Cd3GeSe5 (space group C2221) was studied in r2SCAN+rVV10, where its net magnetic moment equals 0.00 μB per formula unit.

Within PBE+U, ScAgCrO4 (space group Imma) (remark: another spin order may be lower) is found to have a net magnetic moment of 2.00 μB per formula unit.

osmium digermanide (OsGe2) (space group C2/m) was studied in DFT (r2SCAN), where its net magnetic moment equals 0.00 μB per formula unit.

CsCl-type cesium fluoride (space group Pm-3m) was studied in hybrid DFT (HSE06), where its net magnetic moment equals 0.00 μB per formula unit.

Within DFT (r2SCAN), K2HfCl6 (space group P21/c) is found to have a net magnetic moment of 0.00 μB per formula unit.

Within hybrid DFT (HSE06), ScCo2Ag (space group P4/mmm) (remark: doubtful: it relaxed to a cell whose proportions differ from the given one's by over 8%; another spin order may be lower) is found to have a net magnetic moment of 2.79 μB per formula unit.

Within r2SCAN+U, Ba2UZrO6 (space group C2/m) is found to have a net magnetic moment of 0.00 μB per formula unit.

YGaSn2 (space group Cmcm) was studied in DFT (r2SCAN), where its net magnetic moment equals 0.00 μB per formula unit.

NiAuBi2 (space group P-3m1) was studied in DFT (r2SCAN), where its net magnetic moment equals 0.00 μB per formula unit.

full-Heusler Pd2TiSn was studied in AM05, where its net magnetic moment equals 0.00 μB per formula unit.

H-phase Ti2CS was studied in DFT (r2SCAN), where its net magnetic moment equals 0.00 μB per formula unit.

LiBiMo2O8 (space group I-4m2) was studied in DFT (r2SCAN), where its net magnetic moment equals 0.00 μB per formula unit.

Within r2SCAN+U, Cs2TlCoF6 (space group Fm-3m) is found to have a net magnetic moment of 0.00 μB per formula unit.

ScCo2Pt (space group P4mm) was studied in DFT (r2SCAN) (remark: the magnetic order is undecided), where its net magnetic moment equals 3.47 μB per formula unit.

Ti13Sn3 (space group Amm2) was studied in DFT (r2SCAN), where its net magnetic moment equals 0.00 μB per formula unit.

CaNi2Ge2 (space group I4/mmm) was studied in DFT (r2SCAN), where its net magnetic moment equals 0.00 μB per formula unit.

Within DFT (LDA), HfVS2Te2 (space group P-3m1) (remark: another spin order may be lower) is found to have a net magnetic moment of 1.28 μB per formula unit.

Within r2SCAN+U, Cu5MgO8 (space group I-4m2) is found to have a net magnetic moment of 0.00 μB per formula unit.

iron(II) sulfide (FeS) (space group P4/nmm) was studied in DFT-PBEsol, where its net magnetic moment equals 0.00 μB per formula unit.

Within DFT (r2SCAN), ScGaO3 (space group Pna21) is found to have a net magnetic moment of 0.00 μB per formula unit.

Li2LaPt2As2 (space group R-3m) was studied in DFT (r2SCAN), where its net magnetic moment equals 0.00 μB per formula unit.

B1 barium oxide was studied in hybrid DFT (HSE06), where its net magnetic moment equals 0.00 μB per formula unit.

tapiolite iron(II) tantalate was studied in DFT (r2SCAN) (remark: other calculations of this phase find no net moment), where its net magnetic moment equals 4.00 μB per formula unit.

Within DFT-PBEsol, DyCuPb (space group P63mc) (remark: 4f moments left out) is found to have a net magnetic moment of 0.00 μB per formula unit.